## Rh2IrPt [P-3m1]
r²SCAN results
volume of the unit cell: 57.08 Å³
number of formula units Z: 1
volume per atom: 14.27 Å³